Computed values

| crystal | space group | theory | conventional cell volume (10 atoms) [Å³] |
|---|---|---|---|
| SrHg2Al2 | I4/mmm, No. 139 | HSE06 hybrid DFT | 235.4 |